Computed values

orthorhombic CrI2
functional: r²SCAN+U+rVV10
average volume of chromium atoms by Bader partitioning: 14.0 Å^3
average volume of iodine atoms by Bader partitioning: 43.4 Å^3

AgB3O5 in Pna21
functional: DFT (r2SCAN)
average volume of silver atoms by Bader partitioning: 17.8 Å^3
average volume of boron atoms by Bader partitioning: 1.3 Å^3
average volume of oxygen atoms by Bader partitioning: 12.4 Å^3